* monoclinic CdC4HO4N3·2H2O (P21/c): r2SCAN+rVV10 volume of the unit cell 772.2 Å³, number of atoms in the cell 76
* tetragonal TaMn2Pt9 (P4/mmm): r2SCAN meta-GGA unit-cell volume 182.6 Å³, number of formula units Z 1
* orthorhombic Sr2ZnO3 (Immm): MACE-MPA-0 (machine-learned potential) unit cell volume (12 atoms) 180.4 Å³
* tetragonal Ir2ZrGa (I4/mmm): GGA-PBE cell volume V 128.8 Å³, number of formula units Z 2
* rhombohedral Ru2Pt3 (R-3m): GGA-PBEsol volume of the unit cell (hexagonal axes) 215.5 Å³, number of formula units Z 3, volume per atom 14.37 Å³
* Ga2AlBN4 (Cm): PET-OMAD-S (machine-learned potential) unit-cell volume (Z = 2) 155.1 Å³, volume per atom 9.691 Å³
* monoclinic CoNiO2 (P2/m): GGA-PBE volume of the conventional unit cell (4 atoms) 37.34 Å³
* La3HF2Cl6 (Cm): SevenNet-l3i5+D3(BJ) (machine-learned potential) unit cell volume (Z = 2) 548.0 Å³, volume per atom 22.83 Å³
* monoclinic Sc3InSe6 (P2): r2SCAN+rVV10 unit cell volume (80 atoms) 1948 Å³
* trigonal CsKSnF6 (P312): HSE06 hybrid DFT conventional cell volume (Z = 1) 209.5 Å³, volume per atom 23.28 Å³
* monoclinic W2Te3 (C2/m): rev-vdW-DF2 unit cell volume (Z = 4) 499.2 Å³
* C15 TiCo2: PET-OMat-S (machine-learned potential) volume of the unit cell 293.6 Å³, number of formula units Z 8, volume per atom 12.23 Å³